{"compound": "Sr4Mo3O10", "space_group": "Immm", "method": "r2SCAN+U", "E_f [eV per atom]": -2.67}
{"compound": "Zr5TiN6", "space_group": "P63/mcm", "method": "DFT-r2SCAN", "E_f [eV per atom]": -1.92}